{"formula": "CaPdO3", "sg": "Cmcm", "case": "(001) surface", "xc": "r2SCAN+rVV10", "specific surface energy [J m⁻²]": 1.86}
{"formula": "Ca2ScHfBi4", "sg": "P2/m", "case": "(100)-oriented surface, terminated by half a plane of Bi over CaSc", "xc": "r2SCAN+rVV10", "work function φ [eV]": 3.94}
{"formula": "ScIrGaAl4", "sg": "P4/mmm", "xc": "r2SCAN", "density of electronic states at εF [per eV per atom]": 0.25}
{"formula": "LaMn2GeN", "sg": "Cmcm", "xc": "r2SCAN", "bulk elastic modulus [GPa]": 96}